DFT results

[r²SCAN+rVV10] Li2TaNbO6 (R3): total magnetic moment per formula unit = 0.00 μB
[AM05] Mn6SSe2Te3 (Pm) (remark: not the ground state): magnetic moment = 29.78 μB/formula unit
[r2SCAN] Fe2Rh (Fd-3m) (remark: another spin order may be lower): total spin moment = 6.47 μB/formula unit
[PBE+U] LiSrCrF6 (P-31c): total magnetic moment per formula unit = 3.00 μB
[r²SCAN+rVV10] Cs4PdBr2 (I-42d): magnetic moment = 0.00 μB per formula unit
[r2SCAN] Sc3SiS2 (Immm): net moment = 0.00 μB per formula unit
[LDA] ScHf5N6 (C2/m): net magnetic moment per formula unit = 0.00 μB
[RPBE] NiFe (R-3m): total magnetic moment per formula unit = 3.23 μB
[r2SCAN] LiAlP4 (P41): total magnetic moment per formula unit = 0.00 μB
[r²SCAN+rVV10] Cu4ZrTe4 (I-42m): total magnetic moment per formula unit = 0.00 μB
[PBE+U] Sn5HfCr4O15 (Cm) (remark: another spin order may be lower): net magnetic moment per formula unit = 10.12 μB
[HSE06] SrLaCuCoO5 (Pmm2): net moment = 0.00 μB per formula unit
[r2SCAN] InSnGeTe3 (P3m1): magnetic moment = 0.00 μB/formula unit
[r2SCAN] BeB2O4 (P-1): total magnetic moment = 0.00 μB/formula unit
[r²SCAN+U] Sr2ScMoO6 (P21/c): net magnetic moment = 1.0 μB/formula unit
[r2SCAN] Ca2CdTeO6 (P21/c): magnetic moment per formula unit = 0.00 μB